First-principles data

Mn5Ru3 (space group Cmmm)
functional: r2SCAN
mean Mn Bader volume: 11.3 Å³
mean Ru Bader volume: 17.2 Å³

C25H34O3 (space group P1)
functional: r²SCAN+rVV10
⟨q_Bader⟩(C): 0.12 e
⟨q_Bader⟩(H): 0.02 e
⟨q_Bader⟩(O): -1.17 e

ScZrRu (space group Cmcm)
functional: r2SCAN
absorption cross section per unit volume of a small sphere in water from 400 to 700 nm: 13 μm²/μm³
absorption cross section per unit volume of a small sphere in water from 700 to 1350 nm: 4.5 μm²/μm³

AgAlZn2 (space group R3m, No. 160)
functional: r2SCAN
ΔE_f: 0.01 eV atom⁻¹

CaCuSe2TeY (space group Cmcm, No. 63), point defect N_{Te}
functional: r²SCAN+rVV10 with HSE06 band edges
unpaired electron count at charge 0: 1
unpaired electron count at charge -1: 0.00

MgBiSbF12 (space group P1)
functional: r²SCAN+rVV10
volume: 13.0 Å³/atom

Ba2Fe2LiN3 (space group C2/c, No. 15)
functional: r2SCAN
single-crystal elastic constant C11: 97.6 GPa
single-crystal elastic constant C12: 44.5 GPa
single-crystal elastic constant C13: 54.7 GPa
single-crystal elastic constant C22: 140 GPa
single-crystal elastic constant C23: 50.3 GPa
single-crystal elastic constant C33: 89.7 GPa

ordered AlSb0.125As0.875 (space group F-43m, No. 216), point defect Sb_{Al}, site 16e, (x, y, z) = (0.62, 0.62, 0.62), μ limit with the lowest defect E_form
functional: r²SCAN with HSE06 band edges
remark: further charges may be stable
defect formation enthalpy with the Fermi energy at midgap: 2.01 eV

CuGe2In3La3 (space group P-62m, No. 189)
functional: r2SCAN
absorption cross section per unit volume of a small sphere in water from 400 to 700 nm: 13 μm²/μm³
absorption cross section per unit volume of a small sphere in water from 700 to 1350 nm: 4.3 μm²/μm³

HfO4V2 (space group I4_1/amd, No. 141)
functional: r²SCAN+D3(BJ)
volume: 10.2 Å³/atom

Li2MgO20Ti9 (space group Pm, No. 6)
functional: r2SCAN
energy above hull (E_hull): 1 meV atom⁻¹
cohesive energy: 6.47 eV atom⁻¹
crystal density: 3.64 g/cm³

ZnCoCm2O6 (space group R-3, No. 148)
functional: r²SCAN+U
number of electrons in occupied 3d states per Zn atom: 9.9
normalized first moment of the occupied Zn 3d projected density of states about the VBM: -4.89 eV
number of electrons in occupied 3d states per Co atom: 6.9
normalized first moment of the occupied Co 3d projected density of states about the VBM: -3.59 eV
Cm 6d orbital occupancy per atom: 1.2
occupied Cm 6d band center relative to the VBM: -3.09 eV

Ba2Pt5Si (space group I4mm)
functional: r2SCAN
worst-axis ρ_0λ: 59.2 ×10⁻¹⁶ Ω m²

Ti4CAs2 (space group Pbam)
functional: r2SCAN
DOS at the Fermi level: 0.60 per eV per atom

ZrMnP (space group Pnma), neutral P vacancy, P-rich
functional: r2SCAN
unrelaxed formation energy E_f: 4.70 eV
ΔM_net: 1.4 μB

Mg3PtSr (space group P2_1/m, No. 11)
functional: r2SCAN
absorption cross section per unit volume of a small sphere in water from 400 to 700 nm: 27 μm²/μm³
absorption cross section per unit volume of a small sphere in water from 700 to 1350 nm: 4.0 μm²/μm³

CuLa2Pd (space group Fm-3m, No. 225)
functional: BEEF-vdW
remark: without LO-TO splitting
maximum zone-center phonon frequency (no LO-TO splitting): 100 1/cm

AsGaMg2 (space group R-3m, No. 166)
functional: r2SCAN
Re(ε) at 633 nm: 8.0
imaginary part of the relative permittivity at 633 nm: 7.8

U2VS6 (space group P21/c)
functional: r2SCAN
ΔE_f: -1.53 eV atom⁻¹

Ag2S3Zr (space group C2/m, No. 12)
functional: r2SCAN
bulk elastic modulus: 39 GPa

CuSe2Y (space group P2/m, No. 10), point defect Cu_{i}
functional: DD-RSH-CAM
(+1/0) CTL above the VBM: 1.86 eV
(+1/0) CTL below the CBM: 0.02 eV

Ca3IrIn3Sn2 (space group P-62m), (11-20) surface, ending in 2 In over IrSn2
functional: r2SCAN
E_vac − E_F: 4.36 eV

CoGaSc (space group P-62m, No. 189)
functional: r2SCAN
bulk elastic modulus: 103 GPa

Ba6Co4O15Y2 (space group P2/c, No. 13)
functional: r²SCAN+U and PBEsol+U
frequency of the strongest IR mode: 577 1/cm
intensity of the strongest IR band: 2572 km/mol
ΣI_IR: 22700 km/mol
highest polar LO phonon frequency: 733 1/cm

As6Ru7Sc4 (space group Im-3m, No. 229)
functional: r2SCAN
crystal density: 8.36 g/cm³
energy relative to the most stable decomposition products: -31 meV atom⁻¹
cohesive energy: 5.41 eV atom⁻¹
electronic density of states at the Fermi level N(E_F): 0.55 per eV per atom

Al2In3ScSe6 (space group Cm, No. 8)
functional: MACE-MPA-0 (machine-learned potential)
transverse elastic wave velocity in the polycrystal: 1.806 km s⁻¹
Debye temperature Θ_D from the average sound velocity: 206.1 K

GeIrZr (space group P-62m, No. 189)
functional: r2SCAN
first-neighbor distance r(Ir–Ge): 2.53 Å
first-neighbor distance r(Zr–Ge): 2.79 Å

L10 TiGa (space group P4/mmm), (101) surface
functional: r2SCAN
E_vac − E_F: 4.36 eV

MgAl2SiN4 (space group I-42m), N vacancy, in the growth that favours it most
functional: r²SCAN with HSE06 band edges
formation energy in the +3 charge state with the Fermi level at the valence band maximum: -2.25 eV
formation energy in the +2 charge state with the Fermi level at the valence band maximum: -1.60 eV
formation energy in the +1 charge state with the Fermi level at the valence band maximum: -0.56 eV
formation energy in the 0 charge state with the Fermi level at the valence band maximum: 3.39 eV
formation energy in the -1 charge state with the Fermi level at the valence band maximum: 8.01 eV

Ba2BiLaO6 (space group C2/m, No. 12), point defect K_{Ba}
functional: r²SCAN with HSE06 band edges
remark: further charges may be stable
unpaired electron count at charge +2: 1
unpaired electron count at charge -1: 0.00

Fr2Te3Zn2 (space group C2/m, No. 12)
functional: r2SCAN
ΔE_f: -0.84 eV atom⁻¹

Rh4Sn3Sr2Zn (space group P-4m2, No. 115)
functional: r2SCAN
bare intraband plasma frequency ħω_p: 3.75 eV
smallest principal Drude plasma energy ħω_p: 3.06 eV
energy of the lowest plasmon mode: 12.39 eV
negative of the ratio of the real to the imaginary part of the permittivity at 633 nm: 0.36
solar energy absorption of an opaque layer: 39 %
fraction of daylight transmitted by a 10-nm-thick film: 31 %